{"formula": "KNaCeCl₆", "sg": "Cm, no. 8", "xc": "MACE-MPA-0 (machine-learned potential)", "volume of the unit cell (18 atoms) [Å³]": 604.8}
{"formula": "InB₅P₃Sb₃", "sg": "P3m1, no. 156", "xc": "DFT (PBEsol)", "unit cell volume (Z = 1) [Å³]": 199.8, "volume per atom [Å³]": 16.65}
{"formula": "SrMg₂Hg₆", "sg": "Immm, no. 71", "xc": "MACE-MPA-0 (machine-learned potential)", "remark": "doubtful: it relaxed to a cell whose proportions differ from the given one's by over 8%", "unit cell volume [Å³]": 459.8, "number of formula units Z": 2}
{"formula": "In₄Bi₅", "sg": "C2/m, no. 12", "xc": "r2SCAN+rVV10", "unit cell volume (18 atoms) [Å³]": 554.2}